DFT results

## UN2 (Fm-3m)
the relaxation of a second structure type (r²SCAN) results
DFT-calculated bandgap E$_{g}$ of the rutile-type polymorph: 0.64 eV